With r2SCAN+rVV10, we obtain for rhombohedral LiCsB₂Cl₈ [R3̄] a ΔEf of -1.56 eV/atom.

With HSE06, we obtain for monoclinic bismuth gallium oxide (Bi₂GaO₅) [C2/c] a net magnetic moment μ of 0.00 Bohr magnetons per atom.

With r2SCAN, we obtain for KNaCu2S2 [Pmma] (Cm order with 57% unlike pairs) a ΔEf of -0.81 eV/atom.

Calculations on tetragonal cesium manganese rhodium arsenide (CsMnRhAs₂) [I4̄m2] with r2SCAN yield a nearest-neighbour bond length d(Mn–As) of 2.45 angstrom, a nearest-neighbour bond length d(Rh–As) of 2.45 angstrom and a nearest-neighbour bond length d(Cs–As) of 3.69 angstrom.